r2SCAN meta-GGA run on tetragonal Nb₃Al₂ (No. 127) finished: V/N = 17 Å^3/atom